Simulation summary

monoclinic Ni2Rh2Zn3 (C2/m) was studied in r2SCAN meta-GGA, where its real dielectric function ε1(633 nm) equals -8.1 and its imaginary permittivity ε″ at 633 nm equals 20.